Simulation summary

tetragonal YSi₂(001) covered by Li(100) by r2SCAN+rVV10 => work of separation (WoS) 1.92 J m⁻², minimum interfacial distance 2.46 angstrom, work function difference (Li minus YSi₂) -1.46 eV
PbO(100) covered by AlSb(110) by r2SCAN+rVV10 => work of separation (WoS) 0.25 J m⁻², minimum interfacial distance 3.84 angstrom, interfacial dipole energy 0.15 eV
I4/m Ti5Te4(100) on Pm-3m BaSnO3(110) by r2SCAN+rVV10 (remark: this method failed a lab check: work of separation) => work of separation (WoS) 1.54 J m⁻²
rhombohedral CuAlO₂(01-12) covered by MgGeAs₂(100) by r2SCAN+rVV10 => work of separation (WoS) 0.789 J m⁻², minimum interfacial distance 1.89 angstrom, interfacial dipole energy 0.126 eV
Cc Cu2SiS3(010) on P2/c Lu2WO6(001) by r2SCAN+rVV10 => work of separation (WoS) 1.61 J m⁻², minimum interfacial distance 1.63 angstrom, interfacial dipole energy 1.21 eV
Na₃Sb(0001) covered by AlF₃(0001) by r2SCAN+rVV10 => work of separation (WoS) 0.99 J m⁻², minimum interfacial distance 2.07 angstrom, interfacial dipole energy 2.68 eV
I4/mmm In(110) on P6222 NbGe2(10-10), fit 2 by r2SCAN+rVV10 => work of separation (WoS) 1.80 J m⁻², minimum interfacial distance 2.86 angstrom, work function difference (In minus NbGe₂) 0.266 eV
Ba₃P₄(100) covered by BP(110) by r2SCAN+rVV10 => work of separation (WoS) 1.11 J m⁻², minimum interfacial distance 2.00 angstrom, interfacial dipole energy 2.26 eV
CaCN₂(01-12) covered by GaAs(100) by r2SCAN+rVV10 => work of separation (WoS) 0.701 J m⁻², minimum interfacial distance 2.11 angstrom, interfacial dipole energy 1.49 eV
film of Sc(0001) on Ti₂N(111) by r2SCAN+rVV10 => interfacial cleavage energy 3.02 J m⁻², work of adhesion (capped at twice the metal surface energy) 3.00 J m⁻², wetting angle θ 0 deg, interfacial distance 2.20 angstrom
PdCoO₂(0001) covered by hexagonal La(0001) by r2SCAN+rVV10 => work of separation (WoS) 5.48 J m⁻², minimum interfacial distance 2.25 angstrom, work function difference (La minus PdCoO₂) -4.51 eV
film of Ti(0001) on β-gallia-structured Ga₂O₃(100) by r2SCAN+rVV10 (remark: the interface didn't stay intact; this method failed its lab check) => interfacial cleavage energy 3.42 J m⁻², work of adhesion (capped at twice the metal surface energy) 3.42 J m⁻², wetting angle θ 65 deg